Calculated properties

At the r²SCAN+rVV10 level, rhombohedral K4SBr2 in R-3m shows a unit-cell volume (hexagonal axes, 21 atoms) of 721.6 Å³.

At the rev-vdW-DF2 level, monoclinic SbAs3Te3 in Cm shows a unit-cell volume (Z = 2) of 384.8 Å³.

At the optB86b-vdW level, rhombohedral GeAs2Te4 in R-3m shows a cell volume V (hexagonal axes, Z = 3) of 582.8 Å³ and a volume per atom of 27.75 Å³.

At the r²SCAN+rVV10 level, Au2HfAl in Fm-3m shows a unit cell volume of 281.0 Å³, a number of formula units Z of 4 and a volume per atom of 17.56 Å³.

According to DFT-PBEsol, Cd6HgSe7 in R3m has a volume of the conventional unit cell (hexagonal axes, 42 atoms) of 1191 Å³ and a volume per atom of 28.36 Å³.

At the PBE+D3 level, gamma-Ge3N4 in Fd-3m shows a cell volume V (Z = 8) of 562.8 Å³ and a volume per atom of 10.05 Å³.

At the DFT (r2SCAN) level, orthorhombic GaSc in Pnma shows a unit cell volume (8 atoms) of 158.7 Å³.

According to DFT (r2SCAN), cubic AlCu6Sc in Pm-3 has a cell volume V (Z = 1) of 104.5 Å³ and a volume per atom of 13.06 Å³.

According to DFT (r2SCAN), tetragonal Ru3Mo2Ti in P4/mmm has a conventional cell volume (Z = 1) of 87.29 Å³ and a volume per atom of 14.55 Å³.

At the MACE-MPA-0 (machine-learned potential) level, hexagonal ZnHf4C2P in P-6m2 shows a volume of the unit cell of 126.4 Å³ and a number of atoms in the cell of 8.

At the r²SCAN+rVV10 level, Ge8Te7S in R3m shows a volume of the unit cell (hexagonal axes) of 1274 Å³ and a number of atoms in the cell of 48.

At the MACE-MPA-0 (machine-learned potential) level, Zn2Sn3O8 in C2/m shows a cell volume V (Z = 2) of 335.7 Å³.

According to mBEEF, beta-ZrBaF6 has a conventional cell volume of 490.0 Å³ and a number of atoms in the cell of 32.

According to DFT (r2SCAN), triclinic Cr2Ag2O7 in P-1 has a unit cell volume (Z = 2) of 291.9 Å³.

At the DFT (r2SCAN) level, tetragonal Al8Ru3Co3Pt2 in I4/mmm shows a unit-cell volume of 408.7 Å³, a number of formula units Z of 2 and a volume per atom of 12.77 Å³.

According to DFT (r2SCAN), rock-salt TiC in Fm-3m has a volume of the conventional unit cell of 81.04 Å³, a number of atoms in the cell of 8 and a volume per atom of 10.13 Å³.

According to MACE-MPA-0 (machine-learned potential), sinoite (Si2N2O) has a volume of the conventional unit cell (Z = 4) of 243.9 Å³ and a volume per atom of 12.20 Å³.

According to MACE-MPA-0 (machine-learned potential), YCd4SbS2O2 in P4/mmm has a conventional cell volume (Z = 1) of 219.7 Å³.

At the AM05+U level, cubic TiCaO3 shows a unit cell volume (5 atoms) of 58.01 Å³.

At the rev-vdW-DF2 level, orthorhombic SiSe2 shows a cell volume (12 atoms) of 332.0 Å³ and a volume per atom of 27.67 Å³.

According to r²SCAN+rVV10, orthorhombic ZrAu2K2Te4 in C222 has a volume of the conventional unit cell of 576.0 Å³ and a number of atoms in the cell of 18.

According to BLYP, PbHfO3 in C2/m has a cell volume of 325.6 Å³ and a number of atoms in the cell of 20.

According to DFT-PBEsol, orthorhombic PtRh2Sr2 in Immm has a volume of the conventional unit cell of 219.4 Å³, a number of formula units Z of 2 and a volume per atom of 21.94 Å³.

At the PET-MAD-S 1.6 (machine-learned potential) level, CsRbZn2Bi2 in P4mm shows a volume of the conventional unit cell (6 atoms) of 209.1 Å³.

At the DFT (r2SCAN) level, Sc6SiSe5 in C2/m shows a unit-cell volume of 492.4 Å³ and a number of atoms in the cell of 24.

According to DFT (r2SCAN), triclinic RuCoSr2O6 in P-1 has a unit cell volume of 238.8 Å³ and a number of formula units Z of 2.

At the DFT-PBEsol level, zinc-blende ZnSe in F-43m shows a volume of the conventional unit cell (Z = 4) of 179.2 Å³.

At the DFT (r2SCAN) level, MgBeSe2 in I-42d shows a volume of the conventional unit cell (16 atoms) of 341.0 Å³.

According to DFT-PBEsol, spinel MnFe2O4 (remark: not the ground state; doubtful) has a unit cell volume of 537.9 Å³, a number of formula units Z of 8 and a volume per atom of 9.606 Å³.

At the DFT (r2SCAN) level, NbCo in P2/m shows a volume of the conventional unit cell (Z = 3) of 83.27 Å³ and a volume per atom of 13.88 Å³.

At the DFT (r2SCAN) level, orthorhombic HfSnGeSiO8 in Pmmm shows a cell volume V (Z = 1) of 126.9 Å³.

According to DFT (LDA), hcp Ag in P63/mmc has a volume of the conventional unit cell of 32.71 Å³ and a number of atoms in the cell of 2.